With DD-RSH-CAM with spin-orbit coupling, we obtain for tetragonal Tl2AlF5 (P4/mmm, no. 123) a calculated band gap of 6.45 eV.
Calculations on electrons in BaSrAs2 (P-62m) with r²SCAN + spin-orbit coupling (remark: The undoped crystal's own electrons and holes change the coefficient by 10 μV/K or more up to 10¹⁸ per cm³ at 600 K and up to 10¹⁹ at 900 K, and the second set's often at heavier doping and lower temperature too. Those values hang on the gap, and on giving electrons and holes the same relaxation time. r2SCAN usually makes a gap too narrow. HSE06 gives these bands a gap of 0.82 eV) yield a highest power factor over relaxation time (with a coefficient of at least 100 microvolt per K, 300 K) of 23 ×10¹⁰ W/(m K² s).
Calculations on U2Am3O10 (C2/m) with r²SCAN+U yield a sizes of spin moments (with spin-orbit coupling, U) of 0.91 μB, a sizes of spin moments (with spin-orbit coupling, Am) of 5.03 μB and a net spin moment (with spin-orbit coupling) of 18.35 μB per formula unit.
With PBEsol, we obtain for FeB3 (P21/m) a density of 5.14 g/cm³, an energy above competing phases of 25 meV/atom and a states at Fermi level of 0.04 per eV per atom.
With r²SCAN+U shifted to the HSE06 gap, we obtain for monoclinic Ca2LaMoO6 (P21/c, no. 14) a refractive index at long wavelengths of 2.16, an electronic permittivity of 4.68, a refractive index at 589 nm of 2.04, a birefringence at long wavelengths of 0.090, a birefringence at 589 nm of 0.333 and an onset of direct absorption at 1 per μm of 1.91 eV.
Calculations on a substitutionally disordered alloy of ZnSn0.375Si0.625As2 (I-42d, no. 122) with HSE06 yield a gaps to the conduction edge at other points (zone-boundary point k = (0.5, 0.5, 0)) of 1.69 eV.
Calculations on Rb2Mg2InBr7 (I4/mmm) with r²SCAN+rVV10 yield a field gradient Vzz (Rb) of -1.14 ×10²¹ V/m², a field gradient's asymmetry (Rb) of 0.00, a quadrupole coupling size (Rb) of 3.67 MHz, a highest NQR line (Rb) of 1.83 MHz, a field gradient Vzz (Mg) of -0.29 ×10²¹ V/m² and a field gradient's asymmetry (Mg) of 0.00.
Calculations on an orthorhombic Ca5Te3O14(1 1 0) slab (Cmce, no. 64) (O termination above O and 2 O, from the bulk band edges) with HSE06 yield a surface electron affinity of 5.20 eV.